First-principles data

crystal, space group, system, functional, result
K2CaHfS4, P2/m, -, DFT (PBEsol), energy of formation -1.7 eV/atom
trititanium aluminide, P63/mmc, -, DFT (r2SCAN), mean Bader charge (Ti) 0.45 e; mean Bader charge (Al) -1.36 e
Ag2Ti4O9, C2/m, H interstitial defect (H_i), hybrid DFT (HSE06), transition level above valence band (+1/0) 2.42 eV; transition level below conduction band (+1/0) 0.76 eV; transition level above valence band (0/-1) 3.04 eV; transition level below conduction band (0/-1) 0.13 eV
UCr6P4, Pmmn, -, DFT (r2SCAN), states at the Fermi level 0.48 per eV per atom